Q: What does WC give for cobalt monoboride [Pnma] (+0.8% biaxial strain in the (001) plane)?
A: The D(E) averaged from about 0.2 eV below to about 0.2 eV above EF is 0.227 states/eV per atom.

Q: What does r2SCAN+rVV10 shifted to the HSE06 gap give for beta-HfNBr [R-3m]?
A: The long-wavelength index of refraction is 2.33, the electronic part of the relative permittivity (εel) is 5.43, the refractive index at 589 nm is 2.41, the zero-frequency electronic birefringence Δn(0) is 0.033, the optical birefringence at 589 nm is 0.043 and the Abbe coefficient is 25.

Q: What does r2SCAN+rVV10 give for C₉H₁₀N₂O₄ [P1̄]?
A: The energy separation between the two highest valence bands is 0.00 eV.

Task: estimate the AM05 result for Fe₂ZnGa [I4/mmm].
Answer: magnetic moment per atom 0.0 μ_B/atom

Task: estimate the r2SCAN result for a Zn₂SnGeAs₄(101) slab [I4̄] (top layer As, then Zn and, on the other side, top layer Zn, then As and Ge).
Answer: surface energy γ̄ (mean of top and bottom surfaces) 0.84 J/m^2 and mean tensile surface stress τ (in-plane average) 1.2 N/m

Q: What does r2SCAN give for Ce5Al [P6/mmm]?
A: The interband ε2 at 0.5 eV is 104, the interband ε2 at 0.75 eV is 73, the interband ε2 at 1 eV is 60, the interband ε2 at 1.25 eV is 50, the interband ε2 at 1.5 eV is 43 and the interband ε2 at 2 eV is 31.

Task: estimate the r2SCAN+rVV10 shifted to the HSE06 gap result for Rb5US5 [C2/m].
Answer: index of refraction at 17° to the a-axis for a wavelength of 589 nm 2.06, refractive index at 38° from [001] at a wavelength of 589 nm 2.09 and real part of the refractive index for E ∥ b at 589 nm 2.13

Task: estimate the r2SCAN result for Mn3Co4As [I4/mmm].
Answer: reflectance at a wavelength of 450 nm 55 %, reflectance at a wavelength of 550 nm 50 %, reflectance at a wavelength of 633 nm 42 % and reflectance at a wavelength of 650 nm 41 %